Computed values

InPS4 in I-4 was studied in r2SCAN+rVV10, where its conventional cell volume (Z = 2) equals 288.4 Å³ and its volume per atom equals 24.03 Å³. Within HSE06, CaB6 in Pm-3m is found to have a cell volume V (Z = 1) of 70.70 Å³ and a volume per atom of 10.10 Å³. Re2Ir3Cu in Amm2 was studied in r2SCAN, where its volume of the unit cell equals 167.6 Å³ and its number of formula units Z equals 2. Rb2AgIrCl6 in P-3m1 was studied in r2SCAN, where its cell volume V (10 atoms) equals 286.1 Å³ and its volume per atom equals 28.61 Å³. Within SCAN, Li3La in P4/mmm is found to have a unit cell volume (4 atoms) of 110.2 Å³. Within PBEsol, K2Mg2PSb in P4mm is found to have a unit cell volume of 165.7 Å³ and a number of atoms in the cell of 6. Within r2SCAN+rVV10, GaAlTe3 in Cc is found to have a cell volume (20 atoms) of 632.2 Å³. LiMoN2H3 in P-6m2 was studied in vdW-DF3-opt2, where its unit-cell volume equals 63.49 Å³, its number of atoms in the cell equals 7 and its volume per atom equals 9.070 Å³. Cs3VMo2(SO4)6 in P-1 was studied in r2SCAN+U, where its cell volume equals 560.5 Å³ and its number of formula units Z equals 1. MgCd2ZnO4 in P3m1 was studied in LDA, where its unit cell volume equals 109.2 Å³ and its number of formula units Z equals 1. Within vdW-DF-C09, Pb7C3Ge4 in R3m is found to have a unit cell volume (hexagonal axes) of 1114 Å³ and a number of atoms in the cell of 42. RbTi3O5N in Immm was studied in r2SCAN+rVV10, where its unit cell volume (Z = 4) equals 545.6 Å³ and its volume per atom equals 13.64 Å³. SrGe2O3S2 in P21/c was studied in r2SCAN, where its volume of the unit cell (Z = 4) equals 595.2 Å³. Within r2SCAN, PtSiS in Pca21 is found to have a volume of the unit cell (Z = 4) of 196.1 Å³. YFe(BO3)2 in R32 was studied in r2SCAN+U, where its unit-cell volume (hexagonal axes) equals 625.2 Å³, its number of formula units Z equals 6 and its volume per atom equals 10.42 Å³. ordered Ti0.5Hf0.5C in P4/mmm was studied in r2SCAN, where its unit cell volume equals 45.61 Å³ and its number of atoms in the cell equals 4.